{"compound": "KCdCo2Cl8", "space_group": "No. 2", "method": "HSE06", "computed minimum vertical gap between the valence and conduction bands [eV]": 0.42}
{"compound": "Mg6In2Ga", "space_group": "No. 12", "method": "r2SCAN", "In 5s projected DOS at the Fermi level (states/eV per In atom)": 0.10, "In 5p projected DOS at the Fermi level (states/eV per In atom)": 0.43, "Ga 4s projected DOS at the Fermi level (states/eV per Ga atom)": 0.074, "Ga 4p projected DOS at the Fermi level (states/eV per Ga atom)": 0.65}
{"compound": "ScMg2Au3", "space_group": "No. 164", "method": "r2SCAN", "ε2^inter(0.5 eV)": 158, "ε2^inter(0.75 eV)": 61, "ε2^inter(1 eV)": 29, "ε2^inter(1.25 eV)": 18, "ε2^inter(1.5 eV)": 11, "ε2^inter(2 eV)": 8.9}
{"compound": "AsTeBr", "space_group": "No. 186", "method": "rev-vdW-DF2", "wavenumber of the lowest-lying optical phonon at the Brillouin zone centre (negative if imaginary) [cm-1]": 23.21, "Tr(κL)/3 at room temperature [W/(m K)]": 3.360, "lattice thermal conductivity κ⊥ (normal to c) at room temperature [W/(m K)]": 4.639, "κl,avg (300 K, no isotope scattering) [W/(m K)]": 3.394}
{"compound": "Ag2GeTeS2", "space_group": "No. 44", "system": "conduction electrons", "method": "r²SCAN + spin-orbit coupling", "remark": "The undoped crystal's own electrons and holes change the coefficient by 10 μV/K or more up to 10¹⁸ per cm³ at 600 K and up to 10¹⁹ at 900 K, and the second set's often at heavier doping and lower temperature too. Those values hang on the gap, and on giving electrons and holes the same relaxation time. r2SCAN usually makes a gap too narrow. HSE06 gives these bands a gap of 0.97 eV", "maximum power factor divided by relaxation time at room temperature with a Seebeck coefficient magnitude of at least 100 μV/K [×10¹⁰ W/(m K² s)]": 8.7}
{"compound": "Ti2ZnN", "space_group": "R-3m", "system": "+2.4% uniaxial strain along [1-100]", "method": "PBEsol", "computed VBM–CBM gap [eV]": 0.00}
{"compound": "In3Ga2Al2As7", "space_group": "I-4m2", "method": "vdW-DF3-opt1", "V/N [Å3/atom]": 25.2}
{"compound": "plutonium telluride", "space_group": "No. 221", "method": "WC", "computed VBM–CBM gap [eV]": 0.00}
{"compound": "monoclinic gallium sesquioxide", "system": "Cu incorporated on the Ga sublattice, Wyck. 4i, x/a = 0.34, y/b = 0, z/c = 0.19", "method": "r²SCAN with HSE06 band edges", "remark": "further charges may be stable", "full width at half maximum of the emission band at room temperature for hole capture at charge -1 [eV]": 0.57}
{"compound": "CoAgZn6", "space_group": "No. 25", "method": "r²SCAN + spin-orbit coupling", "m_orb(Co) for M ∥ b [Bohr magnetons]": 0.082, "Co orbital magnetic moment (spin quantization axis along c) [Bohr magnetons]": 0.085}
{"compound": "non-crystalline In8Se56S36", "method": "r²SCAN+rVV10", "remark": "a learned potential made the glass", "density ρ [g/cm³]": 3.678, "Young's modulus [GPa]": 13.531, "⟨CN⟩": 2.307, "avg. bond length [Å]": 2.364, "formation energy [eV/atom]": -0.006}
{"compound": "NiGeRuO5", "space_group": "No. 2", "method": "r²SCAN+U", "highest magnetic moment on any atom [Bohr magnetons]": 1.66, "saturation magnetization [T]": 0.29}
{"compound": "CuMgP2O7", "space_group": "No. 2", "method": "r²SCAN+U", "V/N [Å3/atom]": 10.7}
{"compound": "Mg4RhAu2Ag", "space_group": "R-3m", "system": "(11-20) surface, 6.8 Å film", "method": "r2SCAN", "mean nearest-neighbor separation [Å]": 2.697, "vertical distance between the film's topmost and bottommost nuclei [Å]": 4.875, "smallest interatomic separation [Å]": 2.604}
{"compound": "WSe5", "space_group": "No. 147", "method": "r²SCAN+rVV10", "density ρ [g/cm³]": 6.55, "energy above the lowest-energy combination of other phases [meV atom⁻¹]": 75, "E_coh per atom [eV/atom]": 3.88}
{"compound": "Tl2Ba(SeO3)2", "space_group": "No. 166", "method": "r²SCAN+rVV10", "valence-band hole effective mass within the ab plane [m_e]": 2.7, "effective mass of holes in the c direction [m_e]": 2.7}
{"compound": "non-crystalline Sb27Ge5Te56S12", "method": "r²SCAN+rVV10", "remark": "a learned potential made the glass", "density ρ [g/cm³]": 5.481, "Young's modulus [GPa]": 20.070, "⟨CN⟩": 2.500, "avg. bond length [Å]": 2.771, "formation energy [eV/atom]": -0.017}
{"compound": "amorphous Si92Al8 oxynitride with 74% N", "method": "r2SCAN", "remark": "a learned potential made the glass", "static dielectric constant": 7.860}
{"compound": "TlFeBr5", "space_group": "P-1", "method": "HSE06", "computed minimum vertical gap between the valence and conduction bands [eV]": 2.29, "computed E_gap with SO coupling [eV]": 2.17}
{"compound": "SrAgO2", "space_group": "P4/mmm", "method": "PBEsol", "density of electronic states g(E) within roughly 0.2 eV on either side of the Fermi level [states/eV per atom]": 0.155, "Fermi-surface average of vF [10⁵ m/s]": 8.241, "Voigt–Reuss–Hill shear modulus [GPa]": 53.23, "Young's modulus E in the Hill approximation [GPa]": 136.8, "elastic modulus C11 [GPa]": 280.9, "elastic modulus C12 [GPa]": 115.5}
{"compound": "CrBrCl2", "space_group": "No. 12", "method": "r²SCAN+U+rVV10 shifted to the HSE06 gap", "long-wavelength refractive index": 2.06, "optical permittivity ε_opt": 4.23, "refractive index at 589 nm": 2.14, "birefringence in the long-wavelength limit": 0.126, "birefringence at 589 nm": 0.157, "Abbe value": 16}
{"compound": "Sr2NiPtZn6", "space_group": "Fm-3m", "method": "r2SCAN", "plasma energy ħω_p [eV]": 3.60, "root mean square (RMS) electron velocity on the Fermi surface [×10⁵ m/s]": 5.86, "ρλ [×10⁻¹⁶ Ω m²]": 24.2}
{"compound": "Al4PAsBiSb", "space_group": "No. 6", "method": "LDA", "remark": "doubtful: it includes the strain energy of another functional's geometry", "E_form [eV/atom]": -0.22}
{"compound": "Ba2MgO3", "space_group": "C2/c", "system": "electrons", "method": "r²SCAN + spin-orbit coupling", "Seebeck coefficient α for a doping density of 1e+18/cm³ at 600 K [μV/K]": -689, "Seebeck coefficient α for a doping density of 1e+19/cm³ at 600 K [μV/K]": -490, "Seebeck coefficient α for a doping density of 1e+20/cm³ at 600 K [μV/K]": -294, "Seebeck coefficient α for a doping density of 1e+21/cm³ at 600 K [μV/K]": -110}
{"compound": "ordered Cd0.25Hg0.5Zn0.25Te", "space_group": "No. 115", "system": "(110) plane strained biaxially by +2%", "method": "PET-OMat-S (machine-learned potential)", "E(ε) − E(0) [meV atom⁻¹]": 3.349, "mean in-plane stress σ∥ (positive = tensile) [GPa]": 0.768}
{"compound": "Cs2Ac2Ti3O10", "space_group": "No. 139", "method": "r2SCAN", "valence-band hole effective mass within the ab plane [m_e]": 2.2}
{"compound": "MnAu2", "space_group": "No. 139", "method": "OFR2", "remark": "doubtful", "Fermi-surface average of vF [10⁵ m/s]": 8.526}
{"compound": "CuPtF6", "space_group": "No. 2", "method": "r2SCAN", "average Bader volume of Cu [Å^3]": 8.6, "average Bader volume of Pt [Å^3]": 12.2, "average Bader volume of F [Å^3]": 12.7}
{"compound": "Sb1.75Bi0.25Se3", "space_group": "Pnma", "system": "random alloy", "method": "HSE06", "computed E_gap with SO coupling [eV]": 1.26, "computed band gap bowing parameter [eV]": 0.13, "bowing parameter b (with SOC) [eV]": 0.51}
{"compound": "ZnInMoF6", "space_group": "No. 149", "method": "r²SCAN+U", "elastic tensor component C11 [GPa]": 69.8, "elastic tensor component C12 [GPa]": 43.3, "elastic tensor component C13 [GPa]": 27.2, "elastic tensor component C33 [GPa]": 36.1, "elastic tensor component C44 [GPa]": 10.3, "elastic tensor component C15 [GPa]": -3.3}
{"compound": "HfTiPdCu", "space_group": "P4mm", "method": "r2SCAN", "Ti quadrupolar coupling constant CQ (absolute value) [MHz]": 8.95, "frequency of the uppermost Ti NQR line [MHz]": 1.92, "principal component of the electric field gradient at the palladium site [×10²¹ V/m²]": -6.07, "EFG asymmetry (Pd)": 0.00, "Pd quadrupolar coupling constant CQ (absolute value) [MHz]": 96.8, "frequency of the uppermost Pd NQR line [MHz]": 29.0}
{"compound": "Y4Pt3Ga", "space_group": "No. 25", "method": "r2SCAN", "abs. cross section per particle volume (small sphere in water, 400–700 nm) [μm²/μm³]": 20, "abs. cross section per particle volume (small sphere in water, 700–1350 nm) [μm²/μm³]": 6.0}